DFT results

Ta$_{2}$Ru$_{2}$NiCo$_{3}$ in No. 12 by PET-OMat-S (machine-learned potential) → unit cell volume 210.1 Å³, number of formula units Z 2
Pd$_{4}$Cu$_{3}$Au$_{2}$ in No. 12 by r²SCAN → volume of the conventional unit cell (Z = 2) 259.9 Å³
MgZnCd$_{5}$Te$_{7}$ in No. 8 by vdW-DF2 → volume of the unit cell 1040 Å³, number of formula units Z 2
ZnTe in F-43m by PET-OMat-S (machine-learned potential) → conventional cell volume (Z = 4) 236.3 Å³